First-principles data

r²SCAN+rVV10 gives Sr2Ag2BiP [P3m1] a minimum Ag–P interatomic distance of 2.69 angstrom, a minimum Ag–Bi interatomic distance of 2.70 angstrom, a minimum Sr–P interatomic distance of 3.32 angstrom and a minimum Sr–Ag interatomic distance of 3.33 angstrom. r²SCAN+rVV10 predicts that Ba3SrS [Pm-3m, cubic] has a minimum Ba–S interatomic distance of 3.17 angstrom and a minimum Ba–Sr interatomic distance of 4.49 angstrom. DFT-r2SCAN gives RuRh2Pt [C2/m, monoclinic] a nearest-neighbour Rh–Rh distance of 2.65 angstrom, a minimum Ru–Rh interatomic distance of 2.68 angstrom and a nearest-neighbour Pt–Pt distance of 2.70 angstrom. DFT-r2SCAN predicts that Sr3Mg7Pt4 [C2/m, monoclinic] has a minimum Mg–Pt interatomic distance of 2.67 angstrom and a minimum Sr–Pt interatomic distance of 3.15 angstrom. r²SCAN+rVV10 gives EuPaI6 [C2/c, monoclinic] a minimum Pa–I interatomic distance of 3.04 angstrom and a minimum Eu–I interatomic distance of 3.19 angstrom. DFT-r2SCAN gives Y2CP [P1, triclinic] a nearest-neighbour C–C distance of 1.40 angstrom, a minimum Y–C interatomic distance of 2.35 angstrom and a minimum Y–P interatomic distance of 2.70 angstrom. DFT-r2SCAN gives Ca2BiF2 [I4/mmm, tetragonal] a minimum Ca–F interatomic distance of 2.32 angstrom and a minimum Ca–Bi interatomic distance of 3.45 angstrom. r²SCAN+rVV10 predicts that KLiPbCl6 [P312, trigonal] has a minimum Li–Cl interatomic distance of 2.55 angstrom, a minimum Pb–Cl interatomic distance of 2.55 angstrom and a minimum K–Cl interatomic distance of 3.08 angstrom. DFT-r2SCAN gives Sc3Ru3SiSb2 [P-62m] a minimum Ru–Si interatomic distance of 2.47 angstrom, a minimum Sc–Si interatomic distance of 2.70 angstrom and a minimum Ru–Sb interatomic distance of 2.76 angstrom. r²SCAN+rVV10 predicts that Na3LuAt6 [C2] has a minimum Lu–At interatomic distance of 3.08 angstrom and a minimum Na–At interatomic distance of 3.21 angstrom. r²SCAN+rVV10 gives C12H20Ca2CuN6O22 [P-1, triclinic] a minimum Ca–O interatomic distance of 2.30 angstrom. r²SCAN+U predicts that YbCu3Fe4O12 [Im-3, cubic] has a minimum Cu–O interatomic distance of 1.87 angstrom, a minimum Fe–O interatomic distance of 1.99 angstrom and a minimum Yb–O interatomic distance of 2.57 angstrom. DFT-r2SCAN gives BaAl(PO4)2 [P-3m1, trigonal] a minimum P–O interatomic distance of 1.53 angstrom, a minimum Al–O interatomic distance of 1.86 angstrom and a minimum Ba–O interatomic distance of 2.91 angstrom. r²SCAN+rVV10 predicts that NaPuSn2Te4 [P2/m, monoclinic] has a minimum Pu–Te interatomic distance of 3.12 angstrom, a minimum Sn–Te interatomic distance of 3.15 angstrom and a minimum Na–Te interatomic distance of 3.19 angstrom. DFT-r2SCAN predicts that BaNi2SbAs [P4/nmm, tetragonal] has a minimum Ni–As interatomic distance of 2.44 angstrom, a minimum Ni–Sb interatomic distance of 2.57 angstrom and a minimum Ba–As interatomic distance of 3.32 angstrom. DFT-r2SCAN gives Sr2Au2Sn3 [Cmcm, orthorhombic] a minimum Au–Sn interatomic distance of 2.77 angstrom and a minimum Sr–Sn interatomic distance of 3.35 angstrom. DFT-r2SCAN gives SrF3 [P21/m] a nearest-neighbour F–F distance of 1.93 angstrom and a minimum Sr–F interatomic distance of 2.44 angstrom. DFT-r2SCAN predicts that VMnSb [F-43m, cubic] has a minimum Mn–Sb interatomic distance of 2.64 angstrom and a minimum V–Mn interatomic distance of 2.64 angstrom. r²SCAN+U gives Ac2NiRhO6 [P21/c, monoclinic] a minimum Rh–O interatomic distance of 1.98 angstrom, a minimum Ni–O interatomic distance of 2.03 angstrom and a minimum Ac–O interatomic distance of 2.54 angstrom. DFT-r2SCAN gives RaIn2O4 [P21/m, monoclinic] a minimum In–O interatomic distance of 2.15 angstrom and a minimum Ra–O interatomic distance of 2.78 angstrom. DFT-r2SCAN predicts that MgHfAuZn [F-43m, cubic] has a minimum Hf–Au interatomic distance of 2.85 angstrom, a minimum Mg–Au interatomic distance of 2.85 angstrom and a minimum Mg–Zn interatomic distance of 2.85 angstrom. r²SCAN+rVV10 gives NH4Cl·NH3 [Pca21, orthorhombic] a minimum N–H interatomic distance of 1.02 angstrom and a minimum H–Cl interatomic distance of 2.19 angstrom. r²SCAN+rVV10 predicts that Rb2Ag2PuS4 [C2/m] has a minimum Ag–S interatomic distance of 2.51 angstrom, a minimum Pu–S interatomic distance of 2.72 angstrom and a minimum Rb–S interatomic distance of 3.34 angstrom. r²SCAN+rVV10 gives In3SnBi2 [C2/c, monoclinic] a nearest-neighbour In–In distance of 3.04 angstrom, a minimum In–Sn interatomic distance of 3.08 angstrom, a nearest-neighbour Bi–Bi distance of 3.17 angstrom and a minimum In–Bi interatomic distance of 3.21 angstrom.